Simulation summary

r2SCAN predicts that Fe3Al2Si [P-3m1] has a Young modulus of 243 GPa.
MGGAC gives iridium substituting for beryllium (IrBe) in B3 BeS (1 of 27 replaced) a total spin magnetic moment of the cell of 3 Bohr magnetons and a highest spin moment of any atom of 1.760 Bohr magnetons.
r²SCAN+U predicts that Ruddlesden-Popper Sr3Fe2O6 has a zz component of the Fe electric-field-gradient tensor in its principal axis system of 3.77 ×10²¹ V/m² and a Fe quadrupolar asymmetry parameter ηQ of 0.00.
r²SCAN+U predicts that KCu2Mg2V3O12 [C2/c] has a potassium 3p occupation number per atom of 5.9, a barycentre of the filled part of the K 3p band referenced to the valence band edge Ev of -11.32 eV, a copper 3d occupation number per atom of 9.2, a barycentre of the filled part of the Cu 3d band referenced to the valence band edge Ev of -3.29 eV, a vanadium 3d occupation number per atom of 2.9 and a barycentre of the filled part of the V 3d band referenced to the valence band edge Ev of -3.36 eV.
r²SCAN+rVV10 gives Ni(C2H8N2)(C2O4) [C2/m] a net spin moment of 0.00 μB per atom.
Boltzmann equation in r²SCAN, with Mg's mass set to 40.1 gives SrMgCoN2 [C2/m] (temperature: 300, mass of: Mg, mass: 40.1) an average frequency-normalised phonon broadening at 300 K from Boltzmann transport in r2SCAN with a modified mass for one element of 1.77 %, a coherence fraction κC/(κP + κC) at 300 K from r2SCAN BTE calculations with one element's mass modified of 1.71 %, a four-phonon scattering fraction for heat-carrying modes at 300 K from the Boltzmann transport equation with r2SCAN and an altered atomic mass for one element of 4.9 % and a κ-weighted median phonon MFP at 300 K with mass substitution on one element (Boltzmann transport, r2SCAN meta-GGA) of 49.4 nm.
HSE06 with spin–orbit coupling gives In0.5Al0.5P/In0.25Ga0.75P on GaAs(001) a conduction-band offset (In0.25Ga0.75P minus In0.5Al0.5P) of 0.089 eV, a valence-band offset (In0.5Al0.5P minus In0.25Ga0.75P) of -0.369 eV, a theoretical band gap of In0.5Al0.5P of 2.199 eV and a theoretical band gap of In0.25Ga0.75P of 1.919 eV.
r2SCAN predicts that GaAsO3 [R3m] has a first-neighbor distance r(As–O) of 1.81 angstrom and a first-neighbor distance r(Ga–O) of 1.89 angstrom.
r²SCAN+rVV10 predicts that Bi4As2Se3 (0001) [P-3m1] has a surface energy of 0.19 J/m2.
PET-OMAD-S (machine-learned potential) gives MgCd4S3Se2 [R3m] (remark: without LO-TO splitting) a highest-frequency Γ mode without LO–TO splitting of 309 1/cm.
r²SCAN+U gives Ba2MnTiO6 [R-3m] an effective mass of electrons in the (001) plane of 18 mₑ and a conduction-band effective mass along c of 10 mₑ.
LAK gives LaSn2TaO6 [R-3] (remark: doubtful: it includes the strain energy of another functional's geometry) a ΔEf of -2.58 eV per atom.
r2SCAN predicts that V3W4Mo [P4/mmm] has a modulus of rigidity of 92.2 GPa, a Young modulus of 248 GPa, a Poisson's ratio of 0.35, a calculated density of 13.8 g cm⁻³, a B of 270 GPa and a universal anisotropy factor AU of 0.46.
r²SCAN with spin–orbit coupling predicts that free carriers (electrons) in KAlP4O12 [C2/m] has a thermopower S with 1e+18 carriers/cm³ at 600 K of -508 μV K⁻¹, a thermopower S with 1e+19 carriers/cm³ at 600 K of -312 μV K⁻¹ and a thermopower S with 1e+20 carriers/cm³ at 600 K of -136 μV K⁻¹.
r²SCAN+rVV10 predicts that Cs4LaCe3S8 [R-3m] has a first-neighbor distance r(Ce–S) of 2.88 angstrom, a first-neighbor distance r(La–S) of 2.91 angstrom and a first-neighbor distance r(Cs–S) of 3.50 angstrom.
r2SCAN gives HfBe2 [P6/mmm] a lowest optical-branch frequency at the BZ center (negative for an imaginary mode) of 373.7 1/cm.
r²SCAN+rVV10 gives the (10-2) surface of C9H4FeN2O4 [P21/c] (ending in OH over H) a local moment on the iron atoms nearest the surface of 3.33 Bohr magnetons.
r2SCAN predicts that wurtzite MgSe [P63mc] (+0.75% uniaxial strain along [11-20]) has a mean lateral strain ε_lat of -0.258 %.
r²SCAN+rVV10 gives Sr4Pt [Cmce] a bare plasma frequency ωpl of 2.01 eV, an RMS Fermi velocity of 3.37 ×10⁵ m/s, a ρ0λ product of 43.5 ×10⁻¹⁶ Ω m², a lowest plasma frequency ωp of 1.80 eV, a plasma frequency along the direction where it is highest of 2.29 eV and a ρ × λ (best axis) of 33.5 ×10⁻¹⁶ Ω m².
r2SCAN gives Lu3Si5 on ZnSe(001) an areal energy density of the interface of -0.31 J/m2.
r²SCAN+U predicts that CaTiF5 [P21/c] has a CBM effective mass of 17.00 mₑ.
r2SCAN predicts that Yb2Cu(BO3)2 [C2/m] has an absolute value of the nuclear quadrupole coupling constant of boron of 2.68 MHz and a highest NQR transition frequency for B of 1.34 MHz.
HSE06 predicts that Sr3Mn2Cu2Sb4 [P-3m1] has a theoretical band gap of 0.48 eV.
HSE06 gives BaAuGa3 [I4mm] (remark: without LO-TO splitting) a highest-frequency Γ mode without LO–TO splitting of 172 1/cm.
SevenNet-l3i5 (machine-learned potential) predicts that CdHg4Se2Te3 [I-4m2] (remark: without LO-TO splitting) has a highest-frequency Γ mode without LO–TO splitting of 143 1/cm.
r2SCAN gives D03 Fe3Ge (111) (top layer half a plane of Fe, then Fe and Fe) a WF of 4.16 eV.
HSE06+BSE gives GeSe2O6 [P21/c] ((100)-plane biaxial strain: +0.5%) a lowest direct exciton binding energy of 0.829 eV, an optical gap (lowest bright exciton) of 5.054 eV and a refractive index n at 589 nm with electron-hole interaction of 1.957.
r²SCAN+rVV10 shifted to the HSE06 gap predicts that HfNb6Cl18 [R-3] has a theoretical absorption onset relative to the band gap of 0.07 eV, a direct-transition absorption onset at α = 10 × 10⁴ cm⁻¹ of 1.56 eV, a direct optical absorption coefficient α at λ = 589 nm of 0.063 per μm and a photovoltaic efficiency limit of a 0.5 μm film from direct optical transitions of 17.4 %.
r2SCAN predicts that Nb5Ge3 (110) [I4/mcm] (top layer half a plane of Ge, then 2 Nb) has a surface energy of 2.21 J/m2.
r2SCAN predicts that Cs5OsO6 [C2/m] has a CBM effective mass of 3.10 mₑ.
r²SCAN+rVV10 gives MnAs2S4 [C2/m] (300 K) an intragranular κ_lat along the a axis (grain size 100 nm) of 1.4 W m-1 K-1, a lattice thermal conductivity along the b axis within a single 100 nm grain of 3.5 W m-1 K-1 and a phonon thermal conductivity in the c direction inside one 100 nm grain of 0.68 W m-1 K-1.
r2SCAN gives Rh2AuBe3 [P4/mmm] a rhodium 4d occupation number per atom of 8.3, a mean energy of the filled rhodium 4d states measured from the Fermi level of -2.83 eV, a gold 5d occupation number per atom of 9.5 and a mean energy of the filled gold 5d states measured from the Fermi level of -5.45 eV.